Computed values

Calculations on Al$_{6}$As$_{7}$Ga (I-4m2, No. 119) with DFT (PBE) yield a volume of the unit cell of 667.3 Å³, a number of formula units Z of 2 and a volume per atom of 23.83 Å³.
With r2SCAN meta-GGA, we obtain for V4Al5 (I4/mmm) a unit cell volume (Z = 2) of 256.1 Å³.
With DFT-LDA, we obtain for CdCuY (P-62m, No. 189) a unit cell volume of 174.3 Å³ and a number of formula units Z of 3.
Calculations on Hf$_{2}$N$_{4}$VZr (Pmmm, No. 47) with PET-OMat-S (machine-learned potential) yield a cell volume (8 atoms) of 89.64 Å³ and a volume per atom of 11.20 Å³.
With r2SCAN meta-GGA, we obtain for MgY$_{3}$ (Immm, No. 71) a unit cell volume of 244.1 Å³ and a number of formula units Z of 2.
Calculations on Ge$_{2}$Hg$_{3}$K$_{2}$Se$_{8}$ (Aea2, No. 41) with r²SCAN+rVV10 yield a cell volume V (Z = 4) of 1723 Å³.
With PET-OMat-S (machine-learned potential), we obtain for SrNiGa3 (I4mm) a unit cell volume of 196.9 Å³, a number of atoms in the cell of 10 and a volume per atom of 19.69 Å³.
With DFT (PBEsol), we obtain for C$_{2}$Lu$_{2}$Mg (P-3m1, No. 164) a unit cell volume of 73.85 Å³, a number of formula units Z of 1 and a volume per atom of 14.77 Å³.
Calculations on S$_{4}$Sn$_{3}$Sr (P2$_{1}$, No. 4) with r²SCAN+rVV10 yield a unit cell volume (Z = 2) of 402.9 Å³.
With r²SCAN+rVV10, we obtain for ZnGaAl2 (R3m) a unit cell volume (hexagonal axes, Z = 6) of 380.6 Å³.
Calculations on K2Ti(O2)F4·H2O (P21/c) with r2SCAN meta-GGA yield a unit cell volume (48 atoms) of 625.4 Å³.
Calculations on SnAlAsSe (P4/mmm) with DFT (PBE) yield a unit cell volume (Z = 1) of 92.11 Å³.
With HSE06 hybrid DFT, we obtain for Ba2CaB6O12 (R-3) a cell volume (hexagonal axes, Z = 3) of 800.9 Å³.
Calculations on LuO$_{6}$TaTi (P2$_{1}$/c, No. 14) with HSE06 hybrid DFT yield a volume of the conventional unit cell of 414.4 Å³, a number of formula units Z of 4 and a volume per atom of 11.51 Å³.
Calculations on MnS$_{2}$Zn (I-42d, No. 122) with DFT (PBE) yield a unit cell volume of 327.8 Å³ and a number of atoms in the cell of 16.
Calculations on Cu$_{2}$Hg$_{2}$Se$_{5}$Si (P-3m1, No. 164) with r²SCAN+rVV10 yield a cell volume (10 atoms) of 211.1 Å³.